When Fe3 Ni2 Pt1 (P4/mmm, tetragonal) is calculated with LAK, the conventional cell volume (Z = 1) is 76.99 Å³.
We ran PBEsol on C3 N2 Ta1 Zr4 (R-3m, rhombohedral) and found that its unit-cell volume (hexagonal axes) is 359.9 Å³, its number of formula units Z is 3 and its volume per atom is 12.00 Å³.
We ran r2SCAN on Tl3VO4 (thallium(I) orthovanadate) (Imm2, orthorhombic) and found that its cell volume (Z = 2) is 314.6 Å³.
We ran r2SCAN on Bi3 La7 N2 (Cmmm, orthorhombic) and found that its cell volume (Z = 2) is 674.1 Å³.
When Fr1 Hg1 Li1 Te2 (I-4m2, tetragonal) is calculated with r2SCAN, the volume of the unit cell is 351.9 Å³ and the number of atoms in the cell is 10.
When Cu1 H4 N1 Te4 W1 (I-4, tetragonal) is calculated with MACE-MPA-0+D3(BJ) (machine-learned potential), the conventional cell volume is 420.7 Å³ and the number of formula units Z is 2.
We ran PBE on L12 Pt3Ni (remark: not the ground state) and found that its conventional cell volume (Z = 1) is 58.23 Å³.
When Ca3 Ga2 Pt4 Sr1 (C2, monoclinic) is calculated with r2SCAN, the unit cell volume is 435.7 Å³ and the number of formula units Z is 2.